Calculated properties

compound & symmetry & case & functional & remark & result \\
\hline
SnS2 & R-3m & - & r²SCAN+D3(BJ) & doubtful & harmonic average of the effective mass of holes over crystal directions 1.315 m_0 \\
Hf$_{2}$Pt$_{2}$Sn & P4/mbm, no. 127 & - & r2SCAN meta-GGA & - & orbital-resolved DOS at E$_{F}$ for Hf 5d (eV⁻¹ per Hf atom) 0.50; orbital-resolved DOS at E$_{F}$ for Pt 5d (eV⁻¹ per Pt atom) 0.14; orbital-resolved DOS at E$_{F}$ for Sn 5s (eV⁻¹ per Sn atom) 0.043; orbital-resolved DOS at E$_{F}$ for Sn 5p (eV⁻¹ per Sn atom) 0.19 \\
HoLiS$_{4}$Zr & Imma, no. 74 & - & r²SCAN shifted to the HSE06 gap & 4f levels left out & calculated E$_{onset}$ − E$_{g}$ 0.24 eV; E$_{onset}$ (direct absorption, α = 10/μm) 2.99 eV; direct absorption coefficient at 589 nm 0.39 per μm; photovoltaic efficiency limit of a 0.5 μm film from direct optical transitions 16.6 % \\
CaI$_{6}$MgV & P312, no. 149 & +1% biaxial strain parallel to (0001) & r²SCANh & - & calculated energy band gap 3.58 eV \\
Cr$_{8}$NbTa$_{3}$ & P3m1, no. 156 & - & r2SCAN meta-GGA & - & volume 13.7 Å3/atom \\
AgAu$_{4}$Ba$_{2}$Cd$_{2}$Zn & C222, no. 21 & - & r2SCAN meta-GGA & doubtful & mean density of states in a window of roughly ±0.2 eV centred on E$_{F}$ 0.379 states/eV per atom \\
RbSrOs2O8 & C2/m & - & r2SCAN meta-GGA & - & magnetic moment per atom 0.08 μ_B/atom \\
Co$_{3}$Cr$_{2}$Ir$_{3}$ & P$\bar{6}$m2, no. 187 & - & r2SCAN meta-GGA & - & magnetic moment per atom 0.17 μ_B/atom \\
CsS$_{2}$Sb & P2$_{1}$/c, no. 14 & - & r2SCAN meta-GGA & - & E$_{form}$ -0.88 eV atom⁻¹ \\
amarantite Fe$_{2}$O(SO$_{4}$)$_{2}$·7H$_{2}$O & - & - & r²SCAN+U+rVV10 & - & m* of holes at 19° from the c-axis 7.8 m_0; hole effective mass at 21° from the a* axis 9.6 m_0; hole effective mass m$_{h}$* at 10° from the b* axis 16 m_0 \\
CaGaLa$_{3}$Si$_{3}$ & Pmm2, no. 25 & - & r2SCAN meta-GGA & - & occupation n_4p per Ga atom 2.6; occupied Ga 4p band center relative to the Fermi level -1.92 eV; occupation n_3p per Si atom 2.9; occupied Si 3p band center relative to the Fermi level -2.60 eV \\
Tl3UGe2Se6 & C2/m & - & r²SCAN+rVV10 & - & m$_{e}$* (DOS) 3.9 m_0; effective density of states in the conduction band at 300 K 1.9e+20 cm⁻³; energy of the next same-spin conduction band above the lowest conduction band 0.01 eV; effective mass (holes) 0.80 m_0; density of states effective mass of holes 2.3 m_0; 300 K effective density of valence-band states N$_{V}$ 8.7e+19 cm⁻³ \\
C16H20MnN8O6 & P-1 & - & r²SCAN+rVV10 & - & elastic stiffness C44 7.8 GPa; elastic stiffness C55 18.6 GPa; elastic stiffness C66 6.1 GPa; elastic stiffness C14 -3.6 GPa; elastic stiffness C15 -5.2 GPa; elastic stiffness C16 5.6 GPa \\
MnRh$_{3}$Sb$_{4}$ & P6$_{3}$/mmc, no. 194 & - & r²SCAN+rVV10 & - & volumetric mass density 8.93 g/cm³; signed distance to the hull of all other phases (positive above) 134 meV/atom; cohesive energy (E$_{coh}$) 4.39 eV atom⁻¹; density of states at the Fermi energy 0.55 per eV per atom \\
uranium iron boride (UFeB$_{4}$) & Pbam & - & r2SCAN meta-GGA & - & mean Bader basin volume V$_{Bader}$ of U 16.3 Å^3; mean Bader basin volume V$_{Bader}$ of Fe 9.5 Å^3; mean Bader basin volume V$_{Bader}$ of B 7.9 Å^3 \\
I-Cu$_{2}$S$_{4}$W & - & - & vdW-DF-cx & - & volume 20.8 Å3/atom \\
TaNiIr & P63/mmc & - & r2SCAN meta-GGA & - & abs(C$_{Q}$) for Ni 2.48 MHz; maximum nickel nuclear quadrupole resonance (NQR) frequency 1.24 MHz \\
Ag$_{2}$GdIn & P4/mmm, no. 123 & P4/mmm configuration, 67% heteroatomic pairs & PET-OMat-S (machine-learned potential) & - & bulk modulus B$_{0}$ 58 GPa \\
Ag$_{2}$F$_{6}$Te & P4$_{2}$/mnm, no. 136 & electron carriers & r²SCAN with spin–orbit coupling & - & thermoelectric power at 300 K and a carrier density of 1e+18 cm⁻³ -694 μV/K; thermoelectric power at 300 K and a carrier density of 1e+19 cm⁻³ -496 μV/K; thermoelectric power at 300 K and a carrier density of 1e+20 cm⁻³ -299 μV/K; thermoelectric power at 300 K and a carrier density of 1e+21 cm⁻³ -110 μV/K \\
O$_{6}$SnSr$_{2}$Zr & P2$_{1}$/c, no. 14 & - & r2SCAN meta-GGA & - & mean Bader basin volume V$_{Bader}$ of Sr 16.3 Å^3; mean Bader basin volume V$_{Bader}$ of Zr 9.8 Å^3; mean Bader basin volume V$_{Bader}$ of Sn 9.6 Å^3; mean Bader basin volume V$_{Bader}$ of O 14.0 Å^3 \\
Eu$_{2}$I$_{6}$Pb & R$\bar{3}$m, no. 166 & - & r²SCAN+rVV10 & - & E$_{form}$ -1.47 eV atom⁻¹ \\
RbTlNpBr6 & P-31c & 237Np Mössbauer spectrum & r2SCAN meta-GGA & - & δ(Np) relative to NpAl$_{2}$ -2 mm/s \\
Cu$_{2}$Ga$_{2}$S$_{3}$Te & C2, no. 5 & vacancy on the S sublattice (V$_{S}$), 4c position, (x, y, z) = (0.25, 0.28, 0.75) & r²SCAN with HSE06 band edges & further charges may be stable & number of unpaired electrons per defect of charge 0 0.00; number of unpaired electrons per defect of charge -1 1; number of unpaired electrons per defect of charge -2 0.00 \\
CoSrZn$_{3}$ & Pm$\bar{3}$m, no. 221 & - & r2SCAN meta-GGA & - & occupation n_3d per Co atom 8.3; occupied Co 3d band center relative to the Fermi level -1.59 eV; occupation n_3d per Zn atom 10; occupied Zn 3d band center relative to the Fermi level -6.93 eV \\
Ca2AsP & P3m1 & - & r²SCAN+rVV10 & - & shear elastic modulus 34.8 GPa; E 85.5 GPa; lateral contraction ratio ν 0.23; volumetric mass density 3.10 g/cm³; modulus of hydrostatic compression 52.6 GPa; universal anisotropy index A^U 0.29 \\
IrLi$_{2}$PdSc$_{2}$Sn$_{2}$ & P$\bar{4}$m2, no. 115 & - & r2SCAN meta-GGA & - & abs(C$_{Q}$) for Pd 9.37 MHz; maximum palladium nuclear quadrupole resonance (NQR) frequency 2.81 MHz; electric field gradient V$_{zz}$ at Sn 0.98 ×10²¹ V/m²; η of the EFG at Sn 0.83 \\
EuPd$_{2}$Sb$_{2}$ & P4/nmm, no. 129 & - & r2SCAN meta-GGA & - & maximum spin moment within an atomic sphere 6.85 μB \\
Ba$_{2}$N$_{3}$V & Cmce, no. 64 & Ni substituting for vanadium (Ni$_{V}$), growth conditions most conducive to defect formation & r²SCAN with HSE06 band edges & - & formation energy in the -3 charge state with the Fermi level at the valence band maximum 7.77 eV \\
As$_{2}$Ca$_{3}$P & P$\bar{6}$2m, no. 189 & ε = +1.5% along [0001], all other strain components zero & DFT (PBEsol) & - & mean density of states in a window of roughly ±0.4 eV centred on E$_{F}$ 0.113 states/eV per atom; total energy per atom referenced to zero strain 1.697 meV/atom; uniaxial stress σ (positive in tension) 1.436 GPa \\
GaSSc$_{2}$ & Cmcm, no. 63 & temperature: 300, grain: 1 & r²SCAN+rVV10 & - & relative weight of four-phonon processes in the scattering of heat-conducting phonons at 300 K (r2SCAN Boltzmann transport) 10.4 %; cutoff MFP giving half of the total lattice thermal conductivity at 300 K by the BTE with the r2SCAN meta-GGA 54.1 nm \\
VPt & P4/mmm & at 300 K & r2SCAN meta-GGA & metallic, and in good metals electrons carry most of the heat; the lattice part leaves out scattering by electrons, so may be too high & κ$_{el}$ at 300 K from the Wiedemann–Franz relation 56 W/(m·K); lattice thermal conductivity κ$_{L}$ in the a direction 25 W/(m·K); lattice thermal conductivity κ$_{l}$ in the b direction 25 W/(m·K); phonon thermal conductivity parallel to c 9.0 W/(m·K) \\
Ba$_{3}$InO$_{6}$Rh & R$\bar{3}$c, no. 167 & - & r2SCAN meta-GGA & - & root-mean-square displacement of barium along the c axis at 298 K 0.083 angstrom; root-mean-square displacement of barium perpendicular to the c axis at 298 K 0.078 angstrom; root-mean-square displacement of indium along the c axis at 298 K 0.063 angstrom; root-mean-square displacement of indium perpendicular to the c axis at 298 K 0.072 angstrom; root-mean-square displacement of rhodium along the c axis at 298 K 0.056 angstrom; root-mean-square displacement of rhodium perpendicular to the c axis at 298 K 0.062 angstrom \\